Computed values

With HSE06, we obtain for LiAs5O12 (P21/m) a calculated density of 4.79 g/cm^3.
With r²SCAN+U, we obtain for CsPdMoF6 (Imma) a calculated density of 4.61 g/cm^3 and an energy relative to competing phases of 123 meV/atom.
With r2SCAN, we obtain for Ba2CuSe (P3m1) a calculated density of 4.72 g/cm^3, a cohesion energy of 3.78 eV per atom and a DOS at the Fermi level of 0.334 per eV per atom.
Calculations on NiTe (R3m) with r2SCAN yield a calculated density of 8.09 g/cm^3, a cohesion energy of 3.65 eV per atom and a DOS at the Fermi level of 0.527 per eV per atom. In the lab, NiTe (NiAs type, P63/mmc) shows a density of 8.08 g/cm³ (powder, pycnometry). In the lab, NiTe (P63/mmc) shows a cohesive energy of 660 kJ/mol (heats of formation).
Calculations on wolframite-type scandium tantalate (P2/c) with r2SCAN yield a calculated density of 6.89 g/cm^3, an energy relative to competing phases of -72 meV/atom and a cohesion energy of 7.35 eV per atom.
With r2SCAN, we obtain for BeB2S4 (I-42m) a calculated density of 2.70 g/cm^3, an energy relative to competing phases of 90 meV/atom and a cohesion energy of 4.61 eV per atom.
Calculations on ThRu4B4 (P42/n) (spin polarization neglected) with r2SCAN yield a calculated density of 9.99 g/cm^3, a cohesion energy of 6.78 eV per atom and a DOS at the Fermi level of 0.076 per eV per atom.
Calculations on CsBiSe2 (R-3m) with r²SCAN+rVV10 yield a calculated density of 6.19 g/cm^3, an energy relative to competing phases of -27 meV/atom and a cohesion energy of 3.11 eV per atom.
With r2SCAN, we obtain for La2GeTe (P63/mmc) a calculated density of 5.93 g/cm^3, a cohesion energy of 4.97 eV per atom and a DOS at the Fermi level of 0.03 per eV per atom.
Calculations on Ag2TiBr6 (R3) with r²SCAN+rVV10 yield a calculated density of 5.15 g/cm^3, an energy relative to competing phases of 36 meV/atom and a cohesion energy of 3.12 eV per atom.
With r²SCAN+U+rVV10, we obtain for MnPtF6 (R-3) a calculated density of 5.96 g/cm^3 and an energy relative to competing phases of -33 meV/atom. Measurements on MnPtF6 (R-3) find a density of 5.64 g/cm³ (LiSbF6 type, powder).
Calculations on Ba7Ir4 (I-43m) with r2SCAN yield a calculated density of 7.46 g/cm^3, a cohesion energy of 3.74 eV per atom and a DOS at the Fermi level of 0.61 per eV per atom.
With r2SCAN, we obtain for IrSbS (Pca21) a calculated density of 10.25 g/cm^3, an energy relative to competing phases of -108 meV/atom and a cohesion energy of 4.79 eV per atom. In the lab, IrSbS (tolovkite, P213) shows a density of 10.5 g/cm³ (calculated from X-ray cell).
With r²SCAN+rVV10, we obtain for PbInSnTe3 (P3m1) a calculated density of 7.19 g/cm^3, a cohesion energy of 3.15 eV per atom and a DOS at the Fermi level of 0.378 per eV per atom.
With r²SCAN+U, we obtain for AgFeV2O7 (P-1) a calculated density of 4.42 g/cm^3 and an energy relative to competing phases of -3 meV/atom.
With r2SCAN, we obtain for ThPt2Cu (P63/mmc) a calculated density of 14.66 g/cm^3, an energy relative to competing phases of 65 meV/atom, a cohesion energy of 6.23 eV per atom and a DOS at the Fermi level of 0.34 per eV per atom.
With r2SCAN, we obtain for barium gallate (P6322) a calculated density of 5.08 g/cm^3, an energy relative to competing phases of 29 meV/atom and a cohesion energy of 5.15 eV per atom.
With r²SCAN+rVV10, we obtain for Pd5Br2Cl8 (C2/m) a calculated density of 4.78 g/cm^3, an energy relative to competing phases of 7 meV/atom and a cohesion energy of 3.02 eV per atom.
With r²SCAN+rVV10, we obtain for Tl2AgVS4 (C2/c) a calculated density of 5.74 g/cm^3, an energy relative to competing phases of -18 meV/atom and a cohesion energy of 3.79 eV per atom.
Calculations on MgCoGe (P4/nmm) with r2SCAN yield a calculated density of 5.69 g/cm^3, an energy relative to competing phases of -1 meV/atom, a cohesion energy of 3.65 eV per atom and a DOS at the Fermi level of 0.43 per eV per atom.
Calculations on TcAsS (P-1) with r2SCAN yield a calculated density of 6.08 g/cm^3, an energy relative to competing phases of 187 meV/atom, a cohesion energy of 4.37 eV per atom and a DOS at the Fermi level of 0.19 per eV per atom.
With r2SCAN, we obtain for SrCu2As2 (I4/mmm) a calculated density of 6.39 g/cm^3, an energy relative to competing phases of 11 meV/atom, a cohesion energy of 3.66 eV per atom and a DOS at the Fermi level of 0.33 per eV per atom.
Calculations on Zr2B2S (P-6m2) with r2SCAN yield a calculated density of 5.97 g/cm^3, an energy relative to competing phases of 27 meV/atom, a cohesion energy of 6.70 eV per atom and a DOS at the Fermi level of 0.13 per eV per atom.
With r2SCAN, we obtain for LiNiIrGe (F-43m) a calculated density of 11.40 g/cm^3, a cohesion energy of 4.68 eV per atom and a DOS at the Fermi level of 0.416 per eV per atom.
Calculations on NiIrZn2 (Fm-3m) with r2SCAN yield a calculated density of 12.50 g/cm^3, an energy relative to competing phases of 11 meV/atom, a cohesion energy of 3.93 eV per atom and a DOS at the Fermi level of 0.37 per eV per atom.
Calculations on LaReSi (P4/nmm) with PBE yield a calculated density of 9.04 g/cm^3, an energy relative to competing phases of 102 meV/atom, a cohesion energy of 5.95 eV per atom and a DOS at the Fermi level of 0.80 per eV per atom.
Calculations on lead(II) iodide (C2/m) with r²SCAN+rVV10 yield a calculated density of 6.44 g/cm^3, an energy relative to competing phases of 10 meV/atom and a cohesion energy of 2.73 eV per atom. In the lab, PbI2 (2H, P-3m1) shows a density of 6.16 g/cm³. In the lab, PbI2 (P-3m1) shows a cohesive energy of 139.7 kcal/mol, or 2.019 eV per atom.
Calculations on BaPb3S4 (I4/mmm) with r²SCAN+rVV10 yield a calculated density of 6.61 g/cm^3, an energy relative to competing phases of 12 meV/atom and a cohesion energy of 4.07 eV per atom.
With r²SCAN+D4, we obtain for (C4H6O4)(Br2) (P-1) a calculated density of 2.22 g/cm^3.
With r2SCAN, we obtain for MgRh2In (Fm-3m) a calculated density of 9.20 g/cm^3, a cohesion energy of 4.35 eV per atom and a DOS at the Fermi level of 0.32 per eV per atom.
With r2SCAN, we obtain for NbAl3 (I4/mmm) a calculated density of 4.59 g/cm^3, an energy relative to competing phases of 83 meV/atom, a cohesion energy of 4.70 eV per atom and a DOS at the Fermi level of 0.32 per eV per atom. Experimentally, NbAl3 (DO22, I4/mmm) has a density of 4.5 g/cm³ (approximate).
With r²SCAN+rVV10, we obtain for Rh3InPb2 (P-6m2) a calculated density of 11.48 g/cm^3, a cohesion energy of 4.62 eV per atom and a DOS at the Fermi level of 0.479 per eV per atom.